{"formula": "Al2TeS", "sg": "P4/mmm", "xc": "optB88-vdW", "unit-cell volume [Å³]": 88.22, "number of formula units Z": 1}
{"formula": "GeN₂Zn", "sg": "R3m, rhombohedral", "xc": "revPBE+D3(BJ)", "unit-cell volume (hexagonal axes) [Å³]": 139.8, "number of formula units Z": 3}
{"formula": "Br₅Cl₃Nb₂", "sg": "Cm, monoclinic", "xc": "PET-OMat-S+D3(BJ) (machine-learned potential)", "unit-cell volume [Å³]": 553.5, "number of atoms in the cell": 20}
{"formula": "AgIn₄LaMg", "sg": "P4/mmm, tetragonal", "xc": "HSE12s", "unit-cell volume [Å³]": 179.7, "number of formula units Z": 1}